Simulation summary

## niobium sulfide (Nb3S2) in Pnma, #62
r2SCAN+rVV10, from the Fermi surface results
mean intraband plasma frequency: 2.48 eV